DFT results

1. Cr-Ir-Zn compound Cr<sub>2</sub>Ir<sub>3</sub>Zn (space group P4/mmm): r²SCAN L* 83, CIELAB a* (+ red, − green) 1, CIE b* 3, C*<sub>ab</sub> 3
2. ordered Ta<sub>2.5</sub>Nb<sub>2.5</sub>W (space group C2/m): r²SCAN L* 77, CIELAB a* (+ red, − green) 1, CIE b* 0.00, C*<sub>ab</sub> 1
3. Ca-Mg-Pd compound CaMg<sub>2</sub>Pd<sub>2</sub> (space group I4/mmm): r²SCAN L* 86, CIELAB a* (+ red, − green) 2, CIE b* 9, C*<sub>ab</sub> 10
4. La2SnO2 (space group I4/mmm): r²SCAN L* 46, CIELAB a* (+ red, − green) 25, CIE b* -24, C*<sub>ab</sub> 34